Crystal	Space group	Method	Result
monoclinic disodium carbonate (Na₂CO₃)	Cc	r²SCAN	magnetic moment per formula unit 0.00 μB
PtGeS	Pca21	r²SCAN	magnetic moment 0.00 μB/formula unit
K3ScV2O8	P-3m1	r²SCAN	total spin moment 0.00 μB per formula unit
orthorhombic LuAgS₂	Pnma	r²SCAN	magnetic moment 0.00 μB/formula unit